DFT results

r²SCAN gives neutral Va_Mg in VMg2BiO6 (Cmcm) (Mg-rich) a ΔE_f of 9.27 eV.

r²SCAN predicts that neutral V_Zn in ZnPtTb2 (Fm-3m) (Zn-rich) has a ΔE_f of 0.58 eV.

PET-OMat-S (machine-learned potential) gives neutral As_Pd (site 3 of 3) in Pd4La2As3Te (P-4m2) (30-atom cell, from the pure elements) a ΔE_f of 1.45 eV.

r²SCAN predicts that neutral V_P in Be2Ge2As3P (C2) (P-rich) has a ΔE_f of 2.83 eV.

r2SCAN+D3(BJ)-ATM predicts that neutral V_N in AuBa2N2 (P-1) (30-atom cell, from the pure elements) has a ΔE_f of 0.93 eV.

SevenNet-l3i5+D3(BJ) (machine-learned potential) predicts that neutral Se_i in ordered Hf0.75Ti0.25Se2 (R-3m) (24-atom cell, from the pure elements) (remark: doubtful) has a ΔE_f of 0.93 eV.

GGA-PBEsol gives neutral Ti_Sn in SnTi3 (Pm-3n) (32-atom cell, Sn-rich) a ΔE_f of 1.75 eV.

r²SCAN gives neutral V_Ca in Sn4CaTe5 (C2/m) (Ca-rich) a ΔE_f of 3.22 eV.

LDA predicts that neutral V_Sr in ZnPtSr (P4/nmm) (24-atom cell, from the pure elements) (remark: doubtful: it includes the strain energy of another functional's geometry) has a ΔE_f of 3.81 eV.

r²SCAN predicts that neutral B_i in CrTa3 (P4/mmm) (32-atom cell, Cr-rich) has a ΔE_f of -0.31 eV.

HSE gives neutral V_Ba in Ga4AgAu3Ba2 (P-4m2) (30-atom cell, from the pure elements) (remark: doubtful: it includes the strain energy of another functional's geometry) a ΔE_f of 3.15 eV.

HSE gives a neutral Zn-on-In antisite (site 1 of 2) in ZnIn2SnO6 (R3) (40-atom cell, from the pure elements) (remark: doubtful: it includes the strain energy of another functional's geometry) a ΔE_f of 3.21 eV.

r²SCAN gives neutral Mg_Al in Al3RhMg3Si2 (P31m) (54-atom cell, from the pure elements) a ΔE_f of 0.59 eV.

r²SCAN predicts that a neutral Mg vacancy in Mg5Au4Zn4 (I4/m) (Mg-rich) has a ΔE_f of 1.37 eV.

HSE gives a neutral Sb vacancy (site 1 of 3) in Sr2MgIr3Sb4 (P-4m2) (30-atom cell, from the pure elements) (remark: doubtful: it includes the strain energy of another functional's geometry) a ΔE_f of 2.87 eV.

MS1 gives neutral V_Ge (next to 1 Ge and 3 Si) in GeSi2 (Amm2) (36-atom cell, Ge-rich) (remark: doubtful: it includes the strain energy of another functional's geometry) a ΔE_f of 4.31 eV.

SG4 predicts that a neutral In vacancy (site 2 of 8) in In4P2AsSb (Cm) (32-atom cell, from the pure elements) (remark: doubtful: it includes the strain energy of another functional's geometry) has a ΔE_f of 2.84 eV.

GGA-PBEsol predicts that neutral V_Mg (site 2 of 2) in TaHf2Mg3N6 (C2/m) (36-atom cell, from the pure elements) has a ΔE_f of 2.35 eV.

HSE predicts that neutral V_Y in YBaSe2F (P4/mmm) (30-atom cell, from the pure elements) (remark: doubtful: it includes the strain energy of another functional's geometry) has a ΔE_f of 10.46 eV.

r²SCAN predicts that a neutral P vacancy in cristobalite-type BPO4 (I-4) (P-rich) has a ΔE_f of 13.52 eV.

GGA-PBEsol predicts that neutral Co_i in GaCo2Y2 (P4/mbm) (30-atom cell, from the pure elements) (remark: doubtful: it relaxed to a cell whose proportions differ from the given one's by over 8%) has a ΔE_f of 0.96 eV.

OFR2 gives neutral As_i in Sc4As3S (Cmmm) (32-atom cell, from the pure elements) (remark: doubtful: it includes the strain energy of another functional's geometry) a ΔE_f of 3.47 eV.

LDA gives neutral V_Sc (next to 1 S and 5 Se) in ordered Sc2S0.5Se2.5 (C2/m) (30-atom cell, from the pure elements) (remark: doubtful: it includes the strain energy of another functional's geometry) a ΔE_f of 5.84 eV.

GGA-PBEsol gives a neutral Ni-on-W antisite in WCoNi2 (I-4m2) (32-atom cell, from the pure elements) a ΔE_f of 0.94 eV.

r²SCAN predicts that neutral V_Li in ferroelectric TaLiO3 (Li-rich) has a ΔE_f of 5.57 eV.

GGA-PBEsol predicts that a neutral Ga vacancy (site 2 of 2) in GaBP2 (P3m1) (32-atom cell, from the pure elements) (remark: doubtful) has a ΔE_f of 1.44 eV.

SevenNet-l3i5 (machine-learned potential) gives neutral Va_Ni in NiVP (P-62m) (27-atom cell, from the pure elements) a ΔE_f of 0.86 eV.

r²SCAN predicts that neutral V_Ta in Ta6S (C2/c) (site 8f at 0.06 0.34 0.59, Ta-rich) has a ΔE_f of 2.97 eV.

rVV10 predicts that neutral Te_i in Mo4SSe6Te (P3m1) (48-atom cell, from the pure elements) (remark: doubtful: the cells may differ in a second way, such as a distortion that only some of them made, so their differences needn't come from the stated change) has a ΔE_f of 2.92 eV.

LDA gives a neutral Ca interstitial in CaTeO4 (I41/a) (24-atom cell, from the pure elements) (remark: doubtful: it includes the strain energy of another functional's geometry) a ΔE_f of -3.32 eV.

r2SCAN+rVV10 predicts that neutral V_O in NiScNO (Pmmm) (32-atom cell, from the pure elements) (remark: doubtful: it includes the strain energy of another functional's geometry) has a ΔE_f of 4.46 eV.

HSE predicts that neutral V_Sn (next to 1 Ge, 2 Si and 1 Sn) in ordered Sn0.3125Ge0.25Si0.4375 (Pm) (32-atom cell, from the pure elements) (remark: doubtful: it includes the strain energy of another functional's geometry) has a ΔE_f of 1.22 eV.